According to r2SCAN+U, CoHF3 (P2_1/c) has a conventional cell volume (Z = 4) of 212.2 Å³.